Computed values

Compound & Space group & Method & Result \\
\hline
cesium potassium thallium chloride CsKTlCl3 & #11 & r2SCAN+rVV10 & mean atoms-in-molecules (AIM) basin volume for Cs 37.9 Å^3; mean atoms-in-molecules (AIM) basin volume for K 21.8 Å^3; mean atoms-in-molecules (AIM) basin volume for Tl 34.6 Å^3; mean atoms-in-molecules (AIM) basin volume for Cl 36.1 Å^3 \\
Cs2NaLiSe2 & Ibam & r2SCAN+rVV10 & mean atoms-in-molecules (AIM) basin volume for Cs 39.0 Å^3; mean atoms-in-molecules (AIM) basin volume for Na 9.6 Å^3; mean atoms-in-molecules (AIM) basin volume for Li 4.1 Å^3; mean atoms-in-molecules (AIM) basin volume for Se 45.8 Å^3 \\
rubidium magnesium chloride Rb6MgCl8 & #225 & r2SCAN+rVV10 & mean atoms-in-molecules (AIM) basin volume for Rb 28.0 Å^3; mean atoms-in-molecules (AIM) basin volume for Mg 5.8 Å^3; mean atoms-in-molecules (AIM) basin volume for Cl 36.2 Å^3 \\
ZnGa & C2/m & r²SCAN & mean atoms-in-molecules (AIM) basin volume for Zn 15.2 Å^3; mean atoms-in-molecules (AIM) basin volume for Ga 17.5 Å^3 \\
intermetallic HfPd9Zn2 & #123 & r²SCAN & mean atoms-in-molecules (AIM) basin volume for Hf 12.1 Å^3; mean atoms-in-molecules (AIM) basin volume for Pd 16.1 Å^3; mean atoms-in-molecules (AIM) basin volume for Zn 11.5 Å^3 \\
intermetallic BaPd2Bi2 & #11 & r2SCAN+rVV10 & mean atoms-in-molecules (AIM) basin volume for Ba 27.0 Å^3; mean atoms-in-molecules (AIM) basin volume for Pd 23.1 Å^3; mean atoms-in-molecules (AIM) basin volume for Bi 28.4 Å^3 \\
Br3H3NY & #2 & r2SCAN+rVV10 & mean atoms-in-molecules (AIM) basin volume for Y 14.5 Å^3; mean atoms-in-molecules (AIM) basin volume for N 18.1 Å^3; mean atoms-in-molecules (AIM) basin volume for H 4.0 Å^3; mean atoms-in-molecules (AIM) basin volume for Br 40.7 Å^3 \\
aluminum titanium tungsten oxide AlTiW2O8 & #2 & r2SCAN+U & mean atoms-in-molecules (AIM) basin volume for Al 3.3 Å^3; mean atoms-in-molecules (AIM) basin volume for Ti 6.9 Å^3; mean atoms-in-molecules (AIM) basin volume for W 10.2 Å^3; mean atoms-in-molecules (AIM) basin volume for O 11.9 Å^3 \\
lithium yttrium neptunium telluride Li2YNpTe4 & #10 & r2SCAN+rVV10 & mean atoms-in-molecules (AIM) basin volume for Li 4.3 Å^3; mean atoms-in-molecules (AIM) basin volume for Y 16.4 Å^3; mean atoms-in-molecules (AIM) basin volume for Np 23.3 Å^3; mean atoms-in-molecules (AIM) basin volume for Te 46.3 Å^3 \\
Sc2PdZn & P4/mmm & r²SCAN & mean atoms-in-molecules (AIM) basin volume for Sc 11.6 Å^3; mean atoms-in-molecules (AIM) basin volume for Pd 25.9 Å^3; mean atoms-in-molecules (AIM) basin volume for Zn 23.6 Å^3 \\
intermetallic VMoRu2 & #123 & r²SCAN & mean atoms-in-molecules (AIM) basin volume for V 8.6 Å^3; mean atoms-in-molecules (AIM) basin volume for Mo 14.5 Å^3; mean atoms-in-molecules (AIM) basin volume for Ru 16.5 Å^3 \\
strontium tungsten nickel phosphide SrWNiP2 & #119 & r²SCAN & mean atoms-in-molecules (AIM) basin volume for Sr 18.9 Å^3; mean atoms-in-molecules (AIM) basin volume for W 16.4 Å^3; mean atoms-in-molecules (AIM) basin volume for Ni 12.7 Å^3; mean atoms-in-molecules (AIM) basin volume for P 22.5 Å^3 \\